Calculations on Cd₂Ge₂BiAs₃ (space group C2, no. 5) with PBEsol (remark: without LO-TO splitting) yield a highest zone-center phonon frequency of 250 cm⁻¹. Calculations on LaPtSi (space group I41md) with PET-OMat-S (machine-learned potential) (remark: without LO-TO splitting) yield a highest zone-center phonon frequency of 314 cm⁻¹. With PBEsol, we obtain for NaGaSiO₄ (space group I-4, no. 82) (remark: without LO-TO splitting) a highest zone-center phonon frequency of 910 cm⁻¹. Calculations on La₂Pd₃Ge (space group R-3m, no. 166) with PET-OMat-S (machine-learned potential) (remark: without LO-TO splitting) yield a highest zone-center phonon frequency of 197 cm⁻¹. With r²SCAN+rVV10, we obtain for ZrSeS₂ (space group P2₁/m, no. 11) (remark: without LO-TO splitting) a highest zone-center phonon frequency of 531 cm⁻¹. With r2SCAN, we obtain for La₂InFeO₆ (space group R-3, no. 148) (remark: not the ground state; without LO-TO splitting) a highest zone-center phonon frequency of 662 cm⁻¹. With r2SCAN, we obtain for BaLa₂SnO₆ (space group R3, no. 146) (+1.5% uniaxial strain along [0001]) (remark: without LO-TO splitting) a highest zone-center phonon frequency of 566 cm⁻¹. Calculations on Ba₂Cd(BO₃)₂ (space group C2/m, no. 12) with r2SCAN (remark: without LO-TO splitting) yield a highest zone-center phonon frequency of 1229 cm⁻¹. Calculations on CaHf₂WO₈ (space group Cmmm, no. 65) with r2SCAN (remark: without LO-TO splitting) yield a highest zone-center phonon frequency of 879 cm⁻¹. Calculations on L12 FeCu₃ (space group Pm-3m, no. 221) with rVV10 (remark: not the ground state; without LO-TO splitting) yield a highest zone-center phonon frequency of 246 cm⁻¹. With PBEsol, we obtain for Mg₆PbO₈ (space group Fm-3m, no. 225) (remark: without LO-TO splitting) a highest zone-center phonon frequency of 576 cm⁻¹. Calculations on CdZn₄S₂Te₃ (space group R3m, no. 160) with Stillinger-Weber (force field) (remark: without LO-TO splitting) yield a highest zone-center phonon frequency of 417 cm⁻¹. With r2SCAN, we obtain for NaHg₂O₂I (space group P6₂22, no. 180) (remark: without LO-TO splitting) a highest zone-center phonon frequency of 594 cm⁻¹. With r2SCAN, we obtain for Ca₂MnN₃ (space group P-1, no. 2) (remark: without LO-TO splitting) a highest zone-center phonon frequency of 870 cm⁻¹. Calculations on In₂PAs (space group P-4m2, no. 115) with PBEsol (remark: without LO-TO splitting) yield a highest zone-center phonon frequency of 296 cm⁻¹. Calculations on Ta6W5Ru (space group Immm) with MACE-MPA-0 (machine-learned potential) (remark: without LO-TO splitting) yield a highest zone-center phonon frequency of 188 cm⁻¹. Calculations on manganese thiogallate (space group P-42m, no. 111) with r2SCAN (remark: without LO-TO splitting) yield a highest zone-center phonon frequency of 347 cm⁻¹. With PET-OMat-S (machine-learned potential), we obtain for Mg₂GeSe₄ (space group I-42m, no. 121) (remark: without LO-TO splitting) a highest zone-center phonon frequency of 277 cm⁻¹. Calculations on scheelite-type sodium perrhenate with r2SCAN (remark: without LO-TO splitting) yield a highest zone-center phonon frequency of 991 cm⁻¹. Calculations on Cu2HfTe2S (space group C2/m) with r2SCAN (remark: without LO-TO splitting) yield a highest zone-center phonon frequency of 300 cm⁻¹. Calculations on Zr2WSi6 (space group C222) with PET-OMat-S (machine-learned potential) (remark: without LO-TO splitting) yield a highest zone-center phonon frequency of 386 cm⁻¹. With HSE06, we obtain for ScTiAl₄ (space group F-43m, no. 216) (remark: without LO-TO splitting) a highest zone-center phonon frequency of 520 cm⁻¹. Calculations on GaB₂ (space group P6/mmm, no. 191) with LDA (remark: without LO-TO splitting) yield a highest zone-center phonon frequency of 901 cm⁻¹. Calculations on Nb₄CuAl (space group I422, no. 97) with SevenNet-0 (machine-learned potential) (remark: without LO-TO splitting) yield a highest zone-center phonon frequency of 289 cm⁻¹.